crystal	space group	theory	net spin moment [μB/atom]
VCrNbC3	C2	DFT-LDA	0.1